Q: What does HSE06 give for chalcopyrite silver gallium diselenide in I-42d, tetragonal?
A: The theoretical smallest direct gap is 1.40 eV.
In experiments on it, the band gap is 1.83 eV (chalcopyrite, 300 K).

Task: estimate the r2SCAN+rVV10 result for C9H9NO3S in P-1, triclinic.
Answer: S quadrupolar coupling constant CQ (absolute value) 8.77 MHz and highest S NQR frequency 4.48 MHz

Task: estimate the r2SCAN result for substitutional In on the Mg site (next to 2 Ag, 9 Mg and 3 Rh) in AgRhMg3 in C2/c, monoclinic (1 in 18).
Answer: unit cell dimension a 4.594 angstrom, b-axis lattice constant 16.30 angstrom, c-axis length 4.600 angstrom, mean dopant-site bond length (CN = 14) 3.061 angstrom and ΔV_atom/V_atom 0.186 %

Task: estimate the r2SCAN result for InPd4Mg in Cmmm, orthorhombic.
Answer: average QTAIM charge of Mg 1.60 e, average QTAIM charge of Pd -0.54 e and average QTAIM charge of In 0.57 e

Q: What does r2SCAN+rVV10 with HSE06 band edges give for Pm-3m CuAu3(100) on Fd-3m ZnGa2O4(100) (remark: this method failed a lab check: a barrier's change between two metals on one substrate)?
A: The electron barrier height is 1.46 eV and the hole barrier height is 2.96 eV.

Q: What does r2SCAN give for Cs2Li4BrCl5 in I-42m?
A: The enthalpy of formation is -2.07 eV per atom.

Q: What does revTPSS give for Cu3AsS4 in P-43m, cubic (+1.6% biaxial strain in the (001) plane)?
A: The DOS within ~0.2 eV of EF is 0.312 states/eV per atom.

Task: estimate the r2SCAN result for Y2ScSnC in P4/mmm.
Answer: plasma frequency 3.00 eV, r.m.s. Fermi speed 4.01 ×10⁵ m/s, product of resistivity and mean free path 22.2 ×10⁻¹⁶ Ω m², ħω_p,min 2.97 eV, max. plasma freq. 3.08 eV and product of bulk resistivity and mean free path (ρ0λ) along the optimal axis 21.1 ×10⁻¹⁶ Ω m²

Task: estimate the HSE06 result for a (101) slab of Zn3TiSc2 in P4/mmm, tetragonal (12.3 Å film).
Answer: DOS within ~0.2 eV of EF 0.704 states/eV per atom

Task: estimate the HSE06 result for GaFe3As in P-6m2, hexagonal.
Answer: theoretical band gap 0.00 eV

Task: estimate the r2SCAN result for Zn3Mg9Ca in C2/m, monoclinic.
Answer: per-atom electron population of the occupied Zn(3d) states 10 and band center ε_3d − EF of occupied Zn states -7.50 eV

Task: estimate the r2SCAN with spin–orbit coupling result for BaGe7P12 in R-3 (remark: The undoped crystal's own electrons and holes change the coefficient by 10 μV/K or more up to 10¹⁸ per cm³ at 900 K, and the second set's often at heavier doping and lower temperature too. Those values hang on the gap, and on giving electrons and holes the same relaxation time. r2SCAN usually makes a gap too narrow. HSE06 gives these bands a gap of 1.62 eV).
Answer: undoped Seebeck coefficient at 900 K 102 μV K⁻¹

Task: estimate the r2SCAN result for a (110) slab of Fr2TeS2 in Cmc21, orthorhombic (6.4 Å film).
Answer: surface ionization potential 3.43 eV

Q: What does r2SCAN+rVV10 give for Cs4SeF2 in Cmcm, orthorhombic?
A: The mean atoms-in-molecules (AIM) basin volume for Cs is 37.7 Å^3, the mean atoms-in-molecules (AIM) basin volume for Se is 46.7 Å^3 and the mean atoms-in-molecules (AIM) basin volume for F is 18.2 Å^3.

Q: What does HISS give for a (100) slab of SrGeOSe2 in P212121, orthorhombic (9.3 Å film)?
A: The theoretical minimum direct energy gap is 3.212 eV.
In the lab, bulk SrGeOSe2 (orthorhombic, P212121) shows a band gap of 3.16 eV.

Q: What does r2SCAN+U give for rutile titania in P42/mnm, tetragonal?
A: The density ρ is 4.23 g/cm³ and the energy above the lowest-energy combination of other phases is 8 meV per atom.
Experimentally, TiO2 (P42/mnm) has a density of 4.24 g/cm³ (rutile, specific gravity of mineral).

Q: What does r2SCAN give for AlCu4 in P213, cubic?
A: The plasma frequency is 3.95 eV, the r.m.s. Fermi speed is 5.31 ×10⁵ m/s and the product of resistivity and mean free path is 18.6 ×10⁻¹⁶ Ω m².

Q: What does r2SCAN give for Al3W on an amorphous ZrO2 substrate (remark: a learned potential made the glass)?
A: The work function of the separated electrode is 4.164 eV and the unrelaxed W_sep is 1.975 J/m2.

Task: estimate the HSE06 with spin–orbit coupling result for holes in BeZn4S5 in I-4m2, tetragonal.
Answer: thermopower at 900 K for a doping level of 1e+18 cm⁻³ 702 μV K⁻¹, thermopower at 900 K for a doping level of 1e+19 cm⁻³ 504 μV K⁻¹, thermopower at 900 K for a doping level of 1e+20 cm⁻³ 310 μV K⁻¹ and thermopower at 900 K for a doping level of 1e+21 cm⁻³ 145 μV K⁻¹

Q: What does r2SCAN+rVV10 give for palladium phosphide sulfide in Pbcn, orthorhombic?
A: The root-mean-square displacement of palladium atoms along a at 298 K is 0.109 angstrom, the root mean square displacement (RMSD) of Pd along the crystallographic b axis at 298 K is 0.067 angstrom, the 298 K rms displacement ⟨u_c²⟩^(1/2) of palladium atoms is 0.065 angstrom, the root-mean-square displacement of phosphorus atoms along a at 298 K is 0.102 angstrom, the root mean square displacement (RMSD) of P along the crystallographic b axis at 298 K is 0.069 angstrom and the 298 K rms displacement ⟨u_c²⟩^(1/2) of phosphorus atoms is 0.067 angstrom.

Q: What does HSE06 give for B3O3N in P63/mmc, hexagonal?
A: The theoretical band gap is 6.78 eV.

Task: estimate the r2SCAN shifted to the HSE06 gap result for AgOsCl6 in P42/m.
Answer: theoretical excess of the optical onset over the energy gap 0.07 eV, absorption threshold for vertical transitions at α = 10 μm⁻¹ 1.89 eV, coefficient of direct absorption for 589 nm light 20 per μm and η_max of an ideal 0.5 μm thick solar cell (direct transitions only) 27.2 %

Task: estimate the r2SCAN result for Sn3Ir4Ge in Pm, monoclinic.
Answer: N_5d(EF) of Ir in states/(eV·Ir atom) 0.40, N_5s(EF) of Sn in states/(eV·Sn atom) 0.052, N_5p(EF) of Sn in states/(eV·Sn atom) 0.21, N_4s(EF) of Ge in states/(eV·Ge atom) 0.050 and N_4p(EF) of Ge in states/(eV·Ge atom) 0.23

Q: What does r2SCAN give for Ba2CuAgSb2 in P-3m1 (2 + 2 superlattice)?
A: The theoretical band gap is 0.15 eV.

Q: What does PET-OMat-S (machine-learned potential) give for NiNbSi in P63mc, hexagonal?
A: The minimum optical phonon frequency ω_min at the Γ point (imaginary modes negative) is 163.4 cm-1.

Task: estimate the SG4 result for AlAg6Y2 in C2/m, monoclinic.
Answer: theoretical band gap 0.00 eV

Q: What does r2SCAN+rVV10 give for NaScPaSe4 in Imma?
A: The E_hull is 74 meV per atom, the E_coh is 4.97 eV per atom, the density ρ is 5.13 g/cm³ and the formation energy per atom including spin-orbit coupling is -1.681 eV per atom.

Q: What does r2SCAN+U give for Cr2Zn2O7 in Cm, monoclinic?
A: The first-order pressure coefficient of the electronic gap is -17.9 meV/GPa, the theoretical change in band gap per unit volumetric strain is 1.84 eV, the d ln M/d ln V is 0.00 and the bulk modulus is 103 GPa.

Q: What does r2SCAN give for Y4As3S in I4/mmm?
A: The ρλ along the worst axis is 29.9 ×10⁻¹⁶ Ω m².

Task: estimate the r2SCAN result for Fe2Zr6Sc in C2/m, monoclinic.
Answer: principal EFG component Vzz at the Sc site 2.15 ×10²¹ V/m², scandium electric field gradient (EFG) asymmetry parameter 0.37, Sc quadrupolar coupling constant CQ (absolute value) 11.4 MHz, highest Sc NQR frequency 2.42 MHz, principal EFG component Vzz at the Fe site 1.20 ×10²¹ V/m² and iron electric field gradient (EFG) asymmetry parameter 0.87

Task: estimate the CAM-B3LYP result for Sr4SeTe3 in Cmmm.
Answer: theoretical minimum direct energy gap 5.243 eV, G_VRH 24.13 GPa, Hill Young's modulus EH 59.32 GPa, isotropic Poisson ratio (VRH) 0.229, longitudinal wave speed cL in a polycrystal 3.851 km s⁻¹ and transverse wave speed cT in a polycrystalline solid 2.283 km s⁻¹

Q: What does HSE12+SOC give for double perovskite La2MgGeO6?
A: The theoretical minimum direct energy gap is 6.662 eV.